Calculated properties

DFT-r2SCAN predicts that the (130) surface of AlZr3O in No. 63 (remark: on (130), next to Al and Zr) has an E_FS(H2 dissociation, adjacent fragments, r²SCAN) of -1.99 eV.